DFT results

r²SCAN run on NbPt in Amm2, +1% uniaxial strain along [001] finished: lowest ω_opt(Γ) (< 0 if imaginary) = 76.11 1/cm
PBEsol run on RePt8 in I4/mmm finished: lowest ω_opt(Γ) (< 0 if imaginary) = 83.75 1/cm
r²SCAN run on ordered Sc0.6Al0.4N in R-3m finished: lowest ω_opt(Γ) (< 0 if imaginary) = 124.2 1/cm
PET-OMat-S+D3(BJ) (machine-learned potential) run on BFCl2 in Cmcm, at 3 GPa finished: lowest ω_opt(Γ) (< 0 if imaginary) = 46.65 1/cm
r2SCAN+rVV10 run on Hf2SnS3Se3 in R3 finished: lowest ω_opt(Γ) (< 0 if imaginary) = 54.72 1/cm
PET-OMat-S (machine-learned potential) run on ScGaAl2N4 in Cmmm finished: lowest ω_opt(Γ) (< 0 if imaginary) = 163.0 1/cm, lattice thermal conductivity at 300 K, averaged over x, y and z = 10.77 W/m-K, isotopically pure lattice thermal conductivity κ_pure at 300 K, averaged over x, y and z = 10.82 W/m-K
PBEsol run on 2-MnP4, (010) biaxial strain, ε = -2% finished: lowest ω_opt(Γ) (< 0 if imaginary) = 159.3 1/cm
r²SCAN run on Al5N4P in I-4m2 finished: lowest ω_opt(Γ) (< 0 if imaginary) = 143.6 1/cm
optB88-vdW run on La2AsBi in R-3m finished: lowest ω_opt(Γ) (< 0 if imaginary) = 90.83 1/cm
SevenNet-l3i5 (machine-learned potential) run on ZrGeSb in P4/nmm, -1% uniaxial strain parallel to [001] finished: lowest ω_opt(Γ) (< 0 if imaginary) = 42.32 1/cm
r²SCAN run on ScRhCu2 in P4/mmm finished: lowest ω_opt(Γ) (< 0 if imaginary) = 152.5 1/cm
PET-OMat-S (machine-learned potential) run on NiPtAg2O4 in P2/m, -1.5% uniaxial strain parallel to [010] finished: lowest ω_opt(Γ) (< 0 if imaginary) = 26.98 1/cm